First-principles data

Within mBEEF, B1 ZnSe is found to have a cell volume (Z = 4) of 154.0 Å³.
wurtzstannite SnZnCu2S4 was studied in DFT-PBEsol, where its unit cell volume (16 atoms) equals 310.3 Å³.
Within PBE0, K4Se3S (P3m1, no. 156) is found to have a volume of the unit cell of 270.1 Å³ and a number of formula units Z of 1.
Within DFT-r2SCAN, SnCuZnSiAs4 (I-4, no. 82) is found to have a unit cell volume of 361.6 Å³ and a number of formula units Z of 2.